First-principles data

r2SCAN run on cubic TiMo (Pm-3m) finished: total magnetization = 0.00 μB per formula unit